With r2SCAN+SOC, we obtain for p-type transport in tetragonal MgF₂ a Seebeck coefficient α for a doping density of 1e+18/cm³ at 300 K of 639 uV/K, a Seebeck coefficient α for a doping density of 1e+19/cm³ at 300 K of 441 uV/K, a Seebeck coefficient α for a doping density of 1e+20/cm³ at 300 K of 248 uV/K and a Seebeck coefficient α for a doping density of 1e+21/cm³ at 300 K of 91 uV/K.

Calculations on Sc2PtPdGa2 (P-6m2) with SevenNet-l3i5 (machine-learned potential) (remark: without LO-TO splitting) yield a highest-frequency Γ mode without LO–TO splitting of 256 1/cm.

Calculations on YTiTaO₆ (P2₁/c, #14) with r²SCAN yield an electron effective mass for density of states calculations of 8.9 m₀, an effective density of states in the conduction band at 300 K of 6.7e+20 cm⁻³, an energy difference between the first and second conduction bands of 0.00 eV, an effective hole mass of 2.5 m₀, a mdh* of 2.6 m₀ and a Nv at 300 K of 1e+20 cm⁻³.

With r²SCAN, we obtain for TaW (Fd3̄m, #227) a critical temperature Tc (Coulomb pseudopotential μ* = 0.10) of 0.65 K and a critical temperature Tc (Coulomb pseudopotential μ* = 0.16) of 0.00 K.

Calculations on Cd₃BeS₄ (P4̄3m, #215) with r²SCAN yield a static k value of 9.0.

With HSE, we obtain for Cu5FeO4 (I-4m2) a V/N of 17.9 Å³/atom.

With r2SCAN+rVV10, we obtain for Bi (Cmmm, #65) an average Bader charge of Bi of 0.00 e.

Calculations on GaCrGeO₆ (P4₂nm, #102) (for T = 600 K) with r2SCAN+U yield a 3rd-order/2nd-order force ratio in percent for thermal displacements with classical statistics of 20, a four-phonon percentage of the total scattering rate of heat-carrying phonons of 9 and a wave-like tunneling share of κL in percent of 19.